Task: estimate the r2SCAN with HSE06 band edges result for F on O's site in celestine (SrSO4) in Pnma (site 4c at 0.2 0.25 0.54, in the growth that favours it most).
Answer: formation energy with Fermi level in mid gap 0.75 eV

Task: estimate the r2SCAN with HSE06 band edges result for a nitrogen antisite on the fluorine site (N_F) in monoclinic Y(CN2)F in No. 11 (atomic chemical potentials pinned by the products of host decomposition).
Answer: formation energy with Fermi level in mid gap 3.21 eV

Q: What does r2SCAN with HSE06 band edges give for Ge on B's site in Mg3(BO3)2 in Pnnm (in the growth that favours it most)?
A: The formation energy with Fermi level in mid gap is 2.25 eV.

Q: What does r2SCAN with HSE06 band edges give for Bi vacancy in DyPdBi in F-43m (in the growth that favours it most)?
A: The formation energy with Fermi level in mid gap is 3.11 eV.

Task: estimate the r2SCAN+rVV10 with HSE06 band edges result for Mg on Bi's site in BiO(IO3) in Pca21 (in equilibrium with the phases into which the crystal would decompose).
Answer: formation energy with Fermi level in mid gap 1.36 eV

Q: What does r2SCAN+rVV10 with HSE06 band edges give for chromium substituting for indium (Cr_In) in ZB indium monophosphide (in the growth limit that most favours this defect)?
A: The formation energy with Fermi level in mid gap is 1.60 eV.

Task: estimate the r2SCAN with HSE06 band edges result for silicon substituting for gallium (Si_Ga) in chalcopyrite Ga0.5Al0.5As (in the growth limit that most favours this defect) (remark: further charges may be stable).
Answer: formation energy with Fermi level in mid gap 0.51 eV

Task: estimate the r2SCAN with HSE06 band edges result for N vacancy in GaAlN2 in P3m1 (site 1b at 1/3 2/3 0.87, in the growth that favours it most).
Answer: formation energy with Fermi level in mid gap 1.79 eV

Q: What does r2SCAN with HSE06 band edges give for the calcium self-interstitial (Ca_i) in tetragonal calcium metagermanate in No. 88 (in the growth limit that most favours this defect)?
A: The formation energy with Fermi level in mid gap is 3.45 eV.

Q: What does r2SCAN+rVV10 with HSE06 band edges give for a missing calcium atom (v_Ca) in monoclinic Ca6Bi2AsP in No. 14 (Wyckoff 4e, fractional coordinates (0.36, 0.2, 0.05), defect formation energy minimized over allowed chemical potentials)?
A: The formation energy with Fermi level in mid gap is 2.14 eV.

Task: estimate the r2SCAN with HSE06 band edges result for La on Sr's site in SrV2O6 in C2/m (in the growth that favours it most) (remark: The perfect crystal gains by a distortion that a defect or a carrier set off in another calculation, so it is probably unstable at 0 K, and these numbers are for the undistorted form).
Answer: formation energy with Fermi level in mid gap -0.14 eV

Task: estimate the r2SCAN with HSE06 band edges result for the copper self-interstitial (Cu_i) in tetragonal CaCu2O4 in No. 88 (atomic chemical potentials pinned by the products of host decomposition).
Answer: formation energy with Fermi level in mid gap 1.98 eV

Q: What does r2SCAN+rVV10 with HSE06 band edges give for zirconium substituting for praseodymium (Zr_Pr) in cubic NaPrTe2 in No. 227 (in the growth limit that most favours this defect) (remark: further charges may be stable)?
A: The formation energy with Fermi level in mid gap is -0.13 eV.

Task: estimate the r2SCAN+rVV10 with HSE06 band edges result for the sulfur self-interstitial (S_i) in orthorhombic Cd3SeS2 in No. 43 (in the growth limit that most favours this defect).
Answer: formation energy with Fermi level in mid gap 1.52 eV

Task: estimate the r2SCAN with HSE06 band edges result for dysprosium substituting for calcium (Dy_Ca) in double perovskite NaCa2IO6 (atomic chemical potentials pinned by the products of host decomposition).
Answer: formation energy with Fermi level in mid gap 0.67 eV

Q: What does r2SCAN with HSE06 band edges give for magnesium substituting for copper (Mg_Cu) in cubic Cu6SnWSe8 in No. 216 (in the growth limit that most favours this defect) (remark: further charges may be stable)?
A: The formation energy with Fermi level in mid gap is 0.78 eV.